According to PBEsol, dirhodium phosphide (space group Pnma) has a volume of the unit cell of 155.7 Å³ and a number of formula units Z of 4.

According to BEEF-vdW, Nb3Se5Cl7 (space group P21/m) has a volume of the conventional unit cell of 857.4 Å³ and a number of formula units Z of 2.

At the r²SCAN+rVV10 level, PbWSSe3 (space group Pm) shows a volume of the unit cell of 148.4 Å³, a number of formula units Z of 1 and a volume per atom of 24.73 Å³.

According to PBE, ZnCCo3 (space group Pm-3m) has a volume of the unit cell of 52.02 Å³, a number of atoms in the cell of 5 and a volume per atom of 10.40 Å³.

According to r²SCAN, zirconium tungstate (space group P-3m1) has a unit-cell volume (Z = 1) of 184.2 Å³.

At the LDA level, CdPdAu6 (space group I4/mmm) shows a volume of the conventional unit cell (Z = 2) of 265.5 Å³ and a volume per atom of 16.60 Å³.

At the r²SCAN level, Sr2PtAmO6 (space group P21/c) shows a cell volume V (20 atoms) of 279.0 Å³.

According to r²SCANh, CuInZrS3 (space group Cmcm) has a volume of the conventional unit cell of 508.6 Å³ and a number of formula units Z of 4.

According to r²SCAN, Ta3NbC (space group C2/m) has a volume of the conventional unit cell (20 atoms) of 312.4 Å³.

According to PBEsol, Hf5Ti3Zn2 (space group Amm2) has a volume of the unit cell of 368.8 Å³ and a number of formula units Z of 2.

At the PBEsol level, MgGa2GeN4 (space group I-42m) shows a unit-cell volume of 184.7 Å³, a number of atoms in the cell of 16 and a volume per atom of 11.54 Å³.

At the r²SCAN level, Li3Au28Zn18In7 (space group R3) shows a volume of the conventional unit cell (hexagonal axes, Z = 3) of 2841 Å³ and a volume per atom of 16.91 Å³.

According to PET-OMAD-S (machine-learned potential), In5Te3S2 (space group I4/mmm) has a volume of the unit cell of 525.5 Å³ and a number of formula units Z of 2.

According to PBEsol, TiNbRu2 (space group P4/mmm) has a unit-cell volume of 59.27 Å³ and a number of atoms in the cell of 4.

According to PBEsol, Sc4Po3Te (space group Pm-3m) has a unit cell volume of 210.0 Å³ and a number of atoms in the cell of 8.

According to r²SCAN+rVV10, GaAlSb2 (space group P3m1) has a cell volume of 115.3 Å³ and a number of formula units Z of 1.

At the vdW-DF-C09 level, HfZrTiN3 (space group Imm2) shows a unit-cell volume of 132.1 Å³ and a number of atoms in the cell of 12.

According to SevenNet-l3i5 (machine-learned potential), GaAl5Sb6 (space group Pm) has a unit cell volume of 362.3 Å³ and a number of formula units Z of 1.

At the r²SCAN level, Cu8SiS6 (space group Pmn21) shows a conventional cell volume (Z = 2) of 462.3 Å³.

At the PBEsol level, PbGe2SSe2 (space group Imm2) shows a unit cell volume of 279.4 Å³ and a number of formula units Z of 2.

At the PET-MAD-S 1.6+D3(BJ) (machine-learned potential) level, 3R-molybdenum disulfide (space group R3m) shows a cell volume (hexagonal axes, 9 atoms) of 160.2 Å³.

At the r²SCAN level, BaCo2In3 (space group Cmcm) shows a unit cell volume of 547.0 Å³ and a number of formula units Z of 4.

According to HSE06, Cd2HgZnS4 (space group P3m1) has a conventional cell volume (8 atoms) of 193.5 Å³.

At the LDA level, Zr3SiO8 (space group R-3m) shows a volume of the unit cell (hexagonal axes) of 362.6 Å³ and a number of atoms in the cell of 36.

At the PET-OMat-S+D3(BJ) (machine-learned potential) level, In4AlSb5 (space group I-4m2) shows a unit cell volume of 675.4 Å³ and a number of formula units Z of 2.

At the r²SCAN level, Ba3PbMg2F12 (space group Amm2) shows a cell volume (Z = 2) of 521.4 Å³.

At the r²SCAN+rVV10 level, Hf3AgTe (space group P4/nmm) shows a unit cell volume (10 atoms) of 222.3 Å³.

According to r²SCAN, Nb3V2Mn7 (space group P4/mmm) has a volume of the unit cell (12 atoms) of 179.2 Å³ and a volume per atom of 14.93 Å³.

At the r²SCAN level, Co15Pt5Cu3Ga (space group P-3m1) shows a unit cell volume (48 atoms) of 577.9 Å³ and a volume per atom of 12.04 Å³.

According to PBEsol, BiSbF6 (space group Amm2) has a conventional cell volume of 219.2 Å³, a number of formula units Z of 2 and a volume per atom of 13.70 Å³.

At the vdW-DF-cx level, hcp Ir (space group P63/mmc) shows a volume of the conventional unit cell of 28.56 Å³ and a number of atoms in the cell of 2.

According to HSE12, InTi2C (space group R3m) has a cell volume (hexagonal axes, Z = 3) of 177.2 Å³.